Calculated properties

With PBE, we obtain for Au9 Gd4 Mg3 (Pm-3m, #221) a net moment of 14.67 μB/formula unit.

Calculations on Pt1 Te4 V1 (P2/m, #10) with HSEsol (remark: other calculations of this phase find no net moment) yield a net moment of 1.80 μB/formula unit.

Calculations on C12H16Br2CuN2O3 (P-1, #2) with r2SCAN+rVV10 yield a net moment of 0.00 μB/formula unit.

Calculations on cubic antiperovskite Li3OCl with HSE06 yield a net moment of 0.00 μB/formula unit.

With r²SCAN, we obtain for Mg1 Sc4 (I4/mmm, #139) a net moment of 2.7 μB/formula unit.

Calculations on Gd2O3 (Ia-3) with r2SCANh yield a net moment of 0.00 μB/formula unit.

With PBEsol, we obtain for Cr1 Pt5 (Cmmm, #65) (remark: other calculations of this phase find no net moment) a net moment of 2.45 μB/formula unit.

With r2SCAN+U+rVV10, we obtain for Cu1 K1 O1 (I4/mmm, #139) a net moment of 0.00 μB/formula unit.

Calculations on Ir1 La2 Mn1 N4 (C2/m, #12) with r²SCAN yield a net moment of 0.00 μB/formula unit.

Calculations on Ag1 Au3 Ni8 (P-6m2, #187) with optPBE-vdW (remark: another spin order may be lower) yield a net moment of 3.40 μB/formula unit.

With r²SCAN, we obtain for Cu2CN2 (I4/mmm) a net moment of 0.00 μB/formula unit.

With r2SCANh, we obtain for Ni1 Sn1 Th1 (F-43m, #216) a net moment of 0.00 μB/formula unit.

Calculations on Mg2GdPd (I4/mmm) with PBEsol yield a net moment of 0.00 μB/formula unit.

Calculations on MnNi2Zn (Pmmm) with r²SCAN (remark: another spin order may be lower) yield a net moment of 4.72 μB/formula unit.

With r2SCAN+rVV10, we obtain for Zn5Te3Se2 (P2221) a net moment of 0.00 μB/formula unit.

With r2SCAN+U, we obtain for F12 K2 Mn3 (R-3m, #166) (remark: the magnetic order is undecided) a net moment of 11.00 μB/formula unit.

With PBE, we obtain for BaPtGa (Pnma) a net moment of 0.00 μB/formula unit.

Calculations on Ga2 Mn1 O8 Sb1 (Cmmm, #65) with PBEsol+SOC yield a net moment of 2.03 μB/formula unit.

Calculations on Pb1 Pt2 Tb2 (P4/mbm, #127) with r²SCAN (remark: 4f moments left out) yield a net moment of 0.00 μB/formula unit.

With HSE06, we obtain for Ba1 Ni1 O4 Sr1 (Cmcm, #63) a net moment of 0.10 μB/formula unit.

With r2SCAN+rVV10, we obtain for CuGa2 (Fm-3m) a net moment of 0.00 μB/formula unit.

With r2SCAN+rVV10, we obtain for I1 In1 Se1 (P63mc, #186) a net moment of 0.00 μB/formula unit.

With r2SCAN+D3(BJ), we obtain for Mo1 Re1 S6 Ti1 (P3m1, #156) (remark: another spin order may be lower) a net moment of 0.59 μB/formula unit.

With r²SCAN, we obtain for K6Si10O23 (Amm2) a net moment of 0.00 μB/formula unit.

With r²SCAN, we obtain for Ir1 Sn1 Ta1 (P42/mmc, #131) a net moment of 0.00 μB/formula unit.

Calculations on Cl6 Cr1 Rb1 V1 (P-31c, #163) with TASK (remark: another spin order may be lower) yield a net moment of 6.00 μB/formula unit.

Calculations on Co2 Ni3 (C2/m, #12) with PBEsol+SOC yield a net moment of 5.20 μB/formula unit.

Calculations on Ce1 Ga2 Lu1 O6 (R32, #155) with r²SCAN (remark: another spin order may be lower) yield a net moment of 1.0 μB/formula unit.

Calculations on Mg3 N3 Y1 (P63/mmc, #194) with r²SCAN yield a net moment of 0.00 μB/formula unit.

With LDA, we obtain for Mn2SeTe (P-4m2) (remark: not the ground state) a net moment of 9.65 μB/formula unit.

Calculations on C1 Lu2 Sb1 (P63/mmc, #194) with r²SCAN yield a net moment of 0.00 μB/formula unit.

Calculations on Be1 Cu1 Rh2 Tb2 (C2/m, #12) with r²SCAN (remark: 4f moments left out) yield a net moment of 0.00 μB/formula unit.